DFT results

InAs (110) (F-43m)/HfPdSn (110) (F-43m) interface by r2SCAN+rVV10 => ideal work of separation 2.18 J/m2, closest atomic contact across the interface 2.57 Å, interface dipole Δ 0.00 eV
HfSiS (001) (P4/nmm)/CaIn2P2 (0001) (P63/mmc) interface by r2SCAN+rVV10 (remark: this method failed a lab check: work of separation) => ideal work of separation 1.05 J/m2